DFT results

Bi(CO$_3$)F (space group P-62m, hexagonal) was studied in r²SCAN, where its gap slope with pressure equals 51.2 meV/GPa, its calculated gap slope with log volume equals -6.16 eV, its calculated least direct gap slope with log volume equals -6.35 eV and its hydrostatic bulk modulus equals 120 GPa. Within r2SCAN+rVV10, BaCuCmTe$_3$ (space group Cmcm, orthorhombic) is found to have a gap slope with pressure of -57.1 meV/GPa, a calculated gap slope with log volume of 2.28 eV, a calculated least direct gap slope with log volume of 1.06 eV, a log moment slope with log volume of 0.02 and a hydrostatic bulk modulus of 40.0 GPa. Within r2SCAN+rVV10, Se$_2$S (space group P1, triclinic) is found to have a gap slope with pressure of -184 meV/GPa, a calculated gap slope with log volume of 2.01 eV, a calculated least direct gap slope with log volume of 1.91 eV and a hydrostatic bulk modulus of 10.9 GPa. ordered Sb$_2$Se$_{2.625}$S$_{0.375}$ (space group P-1, triclinic) was studied in r2SCAN+rVV10, where its gap slope with pressure equals -16.5 meV/GPa, its calculated gap slope with log volume equals 0.38 eV, its calculated least direct gap slope with log volume equals 1.01 eV and its hydrostatic bulk modulus equals 23.2 GPa. Within r2SCAN+U, Cr$_2$Ti$_7$O$_{17}$ (space group P-1, triclinic) is found to have a gap slope with pressure of -9.1 meV/GPa, a calculated gap slope with log volume of 1.89 eV, a calculated least direct gap slope with log volume of 1.27 eV, a log moment slope with log volume of 0.22 and a hydrostatic bulk modulus of 208 GPa. C$_2$H$_{12}$ClNNa$_2$O$_8$P$_2$ (space group P2$_1$/m, monoclinic) was studied in r2SCAN+rVV10, where its gap slope with pressure equals 91.8 meV/GPa, its calculated gap slope with log volume equals -2.71 eV, its calculated least direct gap slope with log volume equals -2.71 eV and its hydrostatic bulk modulus equals 29.5 GPa. Ho(CH$_3$ON)$_2$(HCO$_2$)$_3$ (space group C2, monoclinic) was studied in r²SCAN (remark: 4f levels left out), where its gap slope with pressure equals 22.8 meV/GPa, its calculated gap slope with log volume equals -0.87 eV, its calculated least direct gap slope with log volume equals -0.67 eV and its hydrostatic bulk modulus equals 38.3 GPa. PtO2(O2) (space group C2/m) was studied in r2SCAN+rVV10, where its gap slope with pressure equals 8.3 meV/GPa, its calculated gap slope with log volume equals -0.20 eV, its calculated least direct gap slope with log volume equals -0.27 eV, its log moment slope with log volume equals 0.00 and its hydrostatic bulk modulus equals 24.4 GPa. As$_2$Te$_2$O$_9$ (space group Cc, monoclinic) was studied in r²SCAN, where its gap slope with pressure equals 99.1 meV/GPa, its calculated gap slope with log volume equals -4.85 eV, its calculated least direct gap slope with log volume equals -3.97 eV and its hydrostatic bulk modulus equals 48.9 GPa. Pb5Zr3Ti2O15 (space group Cmm2) was studied in r²SCAN, where its gap slope with pressure equals -6.4 meV/GPa, its calculated gap slope with log volume equals 0.68 eV, its calculated least direct gap slope with log volume equals 2.38 eV and its hydrostatic bulk modulus equals 106 GPa. C$_{18}$H$_{32}$MnN$_2$O$_8$P$_2$ (space group P-1, triclinic) was studied in r2SCAN+rVV10, where its gap slope with pressure equals -125 meV/GPa, its calculated gap slope with log volume equals 1.95 eV, its calculated least direct gap slope with log volume equals 2.03 eV, its log moment slope with log volume equals -0.01 and its hydrostatic bulk modulus equals 15.6 GPa. Ag2HfTeO6 (space group Fm-3m) was studied in r²SCAN, where its gap slope with pressure equals 21.9 meV/GPa, its calculated gap slope with log volume equals -4.23 eV, its calculated least direct gap slope with log volume equals -5.54 eV and its hydrostatic bulk modulus equals 193 GPa. Within r2SCAN+rVV10, Cs$_5$AsP$_4$S$_{12}$ (space group P4$_2$/m, tetragonal) is found to have a gap slope with pressure of -91.4 meV/GPa, a calculated gap slope with log volume of 1.26 eV, a calculated least direct gap slope with log volume of 1.46 eV and a hydrostatic bulk modulus of 13.7 GPa. Hf$_2$ZrSe$_6$ (space group C2/m, monoclinic) was studied in r2SCAN+rVV10, where its gap slope with pressure equals -122 meV/GPa, its calculated gap slope with log volume equals 3.29 eV, its calculated least direct gap slope with log volume equals 2.67 eV and its hydrostatic bulk modulus equals 27.0 GPa. Within r²SCAN, Na$_2$Pr$_4$O$_2$Cl$_9$ (space group P2$_1$/m, monoclinic) (remark: 4f levels left out; 4f moments left out) is found to have a gap slope with pressure of -58.4 meV/GPa, a calculated gap slope with log volume of 2.02 eV, a calculated least direct gap slope with log volume of 1.95 eV, a log moment slope with log volume of 0.03 and a hydrostatic bulk modulus of 34.6 GPa. Within r2SCAN+rVV10, EuHgGeSe$_4$ (space group Ama2, orthorhombic) is found to have a gap slope with pressure of -8.7 meV/GPa, a calculated gap slope with log volume of 0.32 eV, a calculated least direct gap slope with log volume of 0.38 eV, a log moment slope with log volume of 0.04 and a hydrostatic bulk modulus of 36.7 GPa.